| Formula | Symmetry | Functional | Remark | Result |
|---|---|---|---|---|
| tetragonal TlAg2GaS4 | I-4 | DFT (r2SCAN) | - | E_above_hull 16 meV/atom; atomisation energy per atom 3.24 eV per atom; mass density 5.44 g/cc; SOC-corrected formation energy -0.422 eV per atom |
| tetragonal ZrFeIn5 | P4/mmm | DFT (r2SCAN) | - | total magnetic moment per atom 0.00 μB per atom |
| SiO2 | C2221 | DFT (r2SCAN) | - | ΔE(VB1–VB2) 0.05 eV |
| tetragonal SrSc2Pd3 | P4/mmm | DFT (r2SCAN) | - | cell volume per atom 20.2 Å3/atom |
| monoclinic Sr3PtGa3 | C2/m | DFT (r2SCAN) | - | DOS at the Fermi level (SOC included) 0.49 per eV per atom |
| orthorhombic Er3B5O12 | Pmna | hybrid DFT (HSE06) | 4f levels left out | calculated minimum direct band gap 7.19 eV |
| trigonal ZrMoSi2C4 | P3m1 | HISS | - | cell volume per atom 12.2 Å3/atom |
| monoclinic PdCu4 | C2/m | DFT (r2SCAN) | - | density of electronic states g(E) within roughly 0.2 eV on either side of the Fermi level 0.303 states/eV per atom |